Within r2SCAN, Yb2Ni12As7 (No. 174) (remark: metallic, and in good metals electrons carry most of the heat) is found to have a Pugh ratio (K/G) of 3.29, a longitudinal sound velocity of 4.81 km/s, a speed of sound (transverse waves) of 2.24 km/s, an average sound velocity of 2.52 km/s, a Debye temperature of 315 K and a minimum lattice thermal conductivity of 0.91 W m⁻¹ K⁻¹.
RbCrS2O8 (No. 147) was studied in CHGNet 0.3.0 (machine-learned potential), where its lowest ω_opt(Γ) (< 0 if imaginary) equals 63.30 1/cm.
Cd2VSbO6 (P21/c) was studied in r2SCAN+U, where its calculated E_gap equals 0.93 eV.
Within r2SCAN, Ti6Ta2Mo (P-3) (remark: metallic, and in good metals electrons carry most of the heat) is found to have a Pugh ratio (K/G) of 2.97, a longitudinal sound velocity of 5.08 km/s, a speed of sound (transverse waves) of 2.45 km/s, an average sound velocity of 2.76 km/s, a Debye temperature of 318 K and a minimum lattice thermal conductivity of 0.84 W m⁻¹ K⁻¹.
Within the Boltzmann equation for a metal (on r2SCAN's electron-phonon coupling, with PBEsol's spin-orbit correction), BaPtIn3 (No. 107) is found to have an electron mean free path at 300 K of 7.6 nm, a phonon-limited electrical resistivity at 300 K of 24.43 μΩ-cm, a 300 K resistivity of 8-nm-wide square nanowires from r2SCAN, corrected for spin-orbit interaction where applicable of 37.9 μΩ-cm, a Drude momentum relaxation time of electrons at 300 K in r2SCAN, with any spin-orbit coupling correction included of 9.3 fs, a ρ_max/ρ_min over directions (r2SCAN, SOC-corrected where applicable) of 1.53 and a lowest principal value of ρe-ph at 300 K from r2SCAN with any correction for spin-orbit interaction of 21.62 μΩ-cm.
Within PET-OMat-S (machine-learned potential), Pt4Au2Ag3 (No. 12) is found to have a lowest ω_opt(Γ) (< 0 if imaginary) of 54.15 1/cm.
Within r2SCAN+rVV10 with HSE06 band edges, a sulfur monovacancy in rock-salt BaS (growth conditions giving the lowest defect formation energy) (remark: further charges may be stable) is found to have an E_form at the VBM (q = +2) of -4.34 eV, an E_form at the VBM (q = +1) of -2.61 eV and an E_form at the VBM (q = 0) of 0.48 eV.
Within r2SCAN, Co12Pt17 (No. 217) (remark: metallic, and in good metals electrons carry most of the heat) is found to have a Pugh ratio (K/G) of 4.11, a longitudinal sound velocity of 4.32 km/s, a speed of sound (transverse waves) of 1.85 km/s, an average sound velocity of 2.09 km/s, a Debye temperature of 260 K and a minimum lattice thermal conductivity of 0.78 W m⁻¹ K⁻¹.